- Sr2RuCdO6 in C2/m: r²SCAN volume of the conventional unit cell 268.6 Å³, number of atoms in the cell 20
- NaGaSTe in P-3m1: r2SCAN+D3(BJ) unit cell volume (Z = 2) 209.2 Å³, volume per atom 26.16 Å³
- C₁₂H₁₃CuN₃O₈ in P-1, triclinic: r2SCAN+rVV10 cell volume V (Z = 2) 683.0 Å³
- Br5 Cs1 In4 in I4/m, tetragonal: PBEsol cell volume 733.2 Å³, number of atoms in the cell 20
- 1T-NiTe2 in P-3m1: revPBE+D3 (remark: D3 may have made this false) conventional cell volume 63.54 Å³, number of formula units Z 1
- Cu1 Na1 S3 Ti1 in Pnma, orthorhombic: r2SCAN+rVV10 unit cell volume 431.3 Å³, number of atoms in the cell 24
- Sc3AlO6 in Cm: PBEsol cell volume (20 atoms) 240.2 Å³
- MgGeO₃ (magnesium metagermanate) in R-3c, rhombohedral: LDA conventional cell volume (hexagonal axes) 314.2 Å³, number of atoms in the cell 30
- Cr2 Ga1 N1 in R3m, rhombohedral: PBEsol unit-cell volume (hexagonal axes) 128.7 Å³, number of atoms in the cell 12, volume per atom 10.72 Å³
- BaHg2 in Imma: PBEsol cell volume V 355.6 Å³, number of atoms in the cell 12
- Al1 As6 B5 in P-62m, hexagonal: GFN1-xTB (tight binding) cell volume V 208.9 Å³, number of formula units Z 1
- Cu1 Ni1 Sr2 in R3m, rhombohedral: r²SCAN volume of the conventional unit cell (hexagonal axes) 359.3 Å³, number of atoms in the cell 12